compound; symmetry; case; functional; result
ZnBe4Te5; R3m; temperature: 300; DFT (PBEsol); κL along the c axis at 300 K from the phonon BTE with PBEsol 12.12 W/m·K
eta2-CuAl; -; -; DFT (r2SCAN); "reflectivity (450 nm) 61 %; reflectivity (550 nm) 54 %; reflectivity (633 nm) 50 %; reflectivity (650 nm) 51 %"
CaCrRhP2; I-4m2; -; DFT (r2SCAN); total magnetic moment per atom 0.00 μB/atom
Cr2OSBr2; Pmmn; P = 1 GPa; rVV10; maximum local spin moment 2.681 μ_B